With r2SCAN meta-GGA, we obtain for Zr2ZnC (R-3m) a ΔH_f of -0.64 eV atom⁻¹. Calculations on Au2HgSiS4 (I-42m) with HSE06 hybrid DFT yield a ΔH_f of -0.24 eV atom⁻¹.